Simulation summary

At the r²SCAN+rVV10 level, K3Pa2NpSe6 [#12] shows a ΔEf of -1.64 eV/atom.
According to DFT-LDA, TiRuPdGa [#119] has a ΔEf of -0.67 eV/atom.
At the DFT (PBEsol) level, MgZrF6 [#225] shows a ΔEf of -3.71 eV/atom.
According to MACE-MPA-0 (machine-learned potential), AgAu2AsS4 [#31] has a ΔEf of 0.00 eV/atom.